DFT results

SrAg2GaGe (space group Imm2, no. 44)
functional: r²SCAN
density of electronic states at ε_F: 0.37 per eV per atom

Co2FeSi (space group Fm-3m, no. 225), -3.6% uniaxial strain along [001]
functional: r²SCAN
softest optical mode frequency at q = 0 (negative if unstable): 264.5 cm-1

ZrNiRuAl (space group F-43m, no. 216)
functional: r²SCAN
dip position in the reflection spectrum: 580 nm
reflectance at the dip minimum: 42 %

B1 aluminum nitride, vacant N site, in the growth that favours it most
functional: r2SCAN with HSE06 band edges
formation energy with the Fermi level at midgap: 2.04 eV